Calculated properties

[r2SCAN + spin-orbit coupling] DyCu4In (F-43m), electrons (remark: The undoped crystal's own electrons and holes change the coefficient by 10 μV/K or more up to 10²⁰ per cm³ at 300 K, up to 10²⁰ at 600 K and up to 10²⁰ at 900 K, and the second set's often at heavier doping and lower temperature too. Those values, of which some even have their sign reversed, hang on the overlap, and on giving electrons and holes the same relaxation time. r2SCAN can close a real gap. In the DFT code and without spin-orbit coupling, HSE06 gives these bands no gap): thermopower S with 1e+18 carriers/cm³ at room temperature = 15 μV/K, thermopower S with 1e+19 carriers/cm³ at room temperature = 13 μV/K, thermopower S with 1e+20 carriers/cm³ at room temperature = -11 μV/K, thermopower S with 1e+21 carriers/cm³ at room temperature = -28 μV/K
[HSE06] BaZrAg (P4/nmm): E_form = 0.19 eV per atom
[r2SCAN] YAgF4 (I41md): effective hole mass parallel to the ab plane = 15 m_0, m_h* (∥ c) = 11 m_0
[PBEsol] NpBr4 (I41/amd), +1.5% biaxial strain in the (100) plane: net magnetization = 0.60 μB/atom
[LDA] tetragonal Mg4ZnO5 (I4/m, #87): m_e* = 0.33 m_0
[r2SCAN] monoclinic CaAu3Sn2 (C2/m, #12): bulk modulus B = 78 GPa
[r2SCAN with HSE06 band edges] orthorhombic BaAl4O7 (Pmn21, #31), substitutional K on the Ba site, in the growth that favours it most (remark: further charges may be stable): formation energy ΔE_f with the Fermi level at the center of the bandgap = 0.25 eV
[BEEF-vdW] CdIn2Se4 (I422): E_form = -0.35 eV per atom
[r2SCAN with HSE06 band edges] chalcopyrite BeGeN2, substitutional Sb on the Ge site (remark: further charges may be stable): unpaired electron count at charge +1 = 0.00, unpaired electron count at charge 0 = 1
[r2SCAN+rVV10] monoclinic Ba2La3Se6 (C2/m, #12): mean Bader charge on barium atoms = 1.40 e, mean Bader charge on lanthanum atoms = 1.78 e, mean Bader charge on selenium atoms = -1.36 e
[r2SCAN + spin-orbit coupling] cubic Na3PoF (Pm-3m, #221): energy separation of the spin-split valence bands = 0.00 meV, valence-band spin-splitting strength α_v = 0.00 eV Å, conduction-band spin splitting = 0.00 meV, conduction-band spin-splitting constant α = 0.00 eV Å
[r2SCAN] TaSi2 on CdZnTe2(110): interfacial energy per unit area (γ_int) = 1.64 J/m^2
[rSCAN] C8H26Al2N4 (P-1) (remark: doubtful: it includes the strain energy of another functional's geometry): E_form = -0.25 eV per atom
[r2SCAN+rVV10 shifted to the HSE06 gap] C5H8LiNO4 (P1): absorption threshold for vertical transitions at α = 1 μm⁻¹ = 6.92 eV, calculated onset energy in excess of the band gap E_g = 0.08 eV, absorption threshold for vertical transitions at α = 10 μm⁻¹ = 7.21 eV, absorption coefficient at 589 nm from direct transitions = 0.00 per μm, ideal solar conversion efficiency of a 0.5 micron thick PV cell without phonon-assisted absorption = 0.0 %
[r2SCAN] monoclinic Co4SbAs3 (Pm, #6): 3d-projected electron count per Co site in the occupied bands = 8.0, occupied Co 3d band centre relative to E_F = -1.96 eV, 5s-projected electron count per Sb site in the occupied bands = 1.6, occupied Sb 5s band centre relative to E_F = -10.19 eV, 5p-projected electron count per Sb site in the occupied bands = 3.3, occupied Sb 5p band centre relative to E_F = -4.28 eV
[r2SCAN] monoclinic MnFeSi2 (P21, #4): maximum atomic magnetic moment μ_max = 1.99 μB, magnetic polarization J = 0.81 T, abs(P(E_F)) = 68 %